compound & symmetry & method & result \\
\hline
W3Ti & P2/m & DFT (LDA) & conventional cell volume (4 atoms) 60.78 Å³ \\
wurtzite aluminum nitride & P63mc & r2SCAN+D4 & cell volume 41.28 Å³; number of formula units Z 2 \\
zinc-blende ZnSe & F-43m & DFT (LDA) & unit cell volume 173.6 Å³; number of formula units Z 4 \\
SrPtSi3 & I4mm & r2SCAN+rVV10 & conventional cell volume (10 atoms) 183.4 Å³; volume per atom 18.34 Å³ \\
Sn5Se7 & C2/m & SOGGA11 & volume of the unit cell 607.1 Å³; number of formula units Z 2 \\
K4CdAsP & R3m & optB86b-vdW & conventional cell volume (hexagonal axes) 767.8 Å³; number of formula units Z 3 \\
In4SeS5 & P3m1 & r2SCAN+rVV10 & cell volume V 245.5 Å³; number of formula units Z 1; volume per atom 24.55 Å³ \\
Cd4SnSe2Te3 & R3m & PET-OMAD-S (machine-learned potential) & volume of the unit cell (hexagonal axes) 771.3 Å³; number of formula units Z 3 \\